Simulation summary

[HSE06] Cu2Ga3Sn (Cmmm, no. 65): unit cell volume (Z = 2) = 206.0 Å³, volume per atom = 17.17 Å³
[r²SCAN+rVV10] CsMgAlF6 (Imma): unit cell volume = 500.8 Å³, number of atoms in the cell = 36, volume per atom = 13.91 Å³
[r2SCAN] Ag6TeSe6 (R-3m, no. 166): unit cell volume (hexagonal axes) = 935.5 Å³, number of atoms in the cell = 39, volume per atom = 23.99 Å³
[MACE-MPA-0+D3(BJ) (machine-learned potential)] CuGaTeS (Cc, no. 9): unit cell volume (Z = 4) = 358.9 Å³
[r2SCAN] tetragonal InTe: unit cell volume = 533.1 Å³, number of formula units Z = 8
[r2SCAN] Ti7C6 (R-3m, no. 166): unit cell volume (hexagonal axes, Z = 3) = 425.1 Å³, volume per atom = 10.90 Å³
[BLYP] SrMgZn2 (R-3m, no. 166): unit cell volume (hexagonal axes, 12 atoms) = 322.9 Å³
[r2SCAN] NdB4 (P4/mbm, no. 127): unit cell volume = 216.0 Å³, number of atoms in the cell = 20, volume per atom = 10.80 Å³
[PET-OMat-S (machine-learned potential)] Ag2CeAs2 (P-3m1): unit cell volume (Z = 1) = 111.3 Å³
[HSE06] Sr2PdPtSn6 (Amm2, no. 38): unit cell volume = 523.8 Å³, number of formula units Z = 2
[r2SCAN] MgAl2O4 (Cm, no. 8): unit cell volume (Z = 16) = 1056 Å³
[vdW-DF3-opt2] beta-Si3N4 (P6_3/m, no. 176): unit cell volume (Z = 2) = 148.1 Å³
[r2SCAN] KInSn2 (I-42d, no. 122): unit cell volume (Z = 8) = 1044 Å³
[PBEsol] Cu2MnPbS4 (I-42m, no. 121): unit cell volume = 320.8 Å³, number of formula units Z = 2
[r2SCAN] YNb2N4 (C2/m, no. 12): unit cell volume (Z = 2) = 186.2 Å³
[PBEsol] Be2Ge2P3Sb (C2, no. 5): unit cell volume = 303.4 Å³, number of atoms in the cell = 16, volume per atom = 18.96 Å³
[r²SCAN+rVV10] Zn3NiTe5 (P3, no. 143): unit cell volume = 1920 Å³, number of formula units Z = 8, volume per atom = 26.66 Å³
[r2SCAN] Cu6BiSbTe8 (Amm2): unit cell volume (Z = 2) = 902.9 Å³
[r²SCAN+rVV10] CoGaTaS5 (P1, no. 1): unit cell volume = 943.7 Å³, number of formula units Z = 6
[PBEsol] MnFe (P4/mmm, no. 123) (remark: doubtful): unit cell volume (2 atoms) = 20.15 Å³, volume per atom = 10.07 Å³
[r2SCAN] ZrNbPd2Ga2 (Pm, no. 6): unit cell volume (Z = 1) = 97.21 Å³
[PBEsol] VMn2 (C2/m, no. 12): unit cell volume = 132.9 Å³, number of atoms in the cell = 12
[r2SCAN] Nb2VRu9 (P4/mmm): unit cell volume (12 atoms) = 169.9 Å³
[HSE06] Bi3AsTe6 (R3m): unit cell volume (hexagonal axes, 30 atoms) = 1030 Å³